Task: estimate the r²SCAN+SOC result for RhPt$_2$ (space group Immm, No. 71).
Answer: anisotropy field 13 T, κ (magnetic hardness) 3.62, BH_max limit 52 kJ/m³ and spin magnetization 0.51 T